When RhNi2Co3 (P4/mmm) is calculated with r2SCAN meta-GGA (remark: without LO-TO splitting), the highest-frequency Γ mode without LO–TO splitting is 264 cm⁻¹.

We ran DFT (PBEsol) on BeZn3S4 (R3m) (under uniaxial strain of +1.6% in the [1-100] direction) (remark: without LO-TO splitting) and found that its highest-frequency Γ mode without LO–TO splitting is 591 cm⁻¹.